With DFT (r2SCAN), we obtain for RhNi3S6 [R3] a magnetization M of 0.30 μ_B/atom.
With hybrid DFT (HSE06), we obtain for Sn3MnO [Pm-3m] a magnetization M of 0.91 μ_B/atom.